At the HSE06 with r²SCAN's spin-orbit shift level, a vertical MoSeTe/Bi2Te2S heterostructure of monolayers (remark: unreliable, as it has next to no gap) shows a calculated Eg(MoSeTe) of 1.59 eV.
According to HSE06 with r²SCAN's spin-orbit shift, a vertical GeI2/Bi2Te3 heterostructure of monolayers has a calculated Eg(GeI2) of 2.66 eV.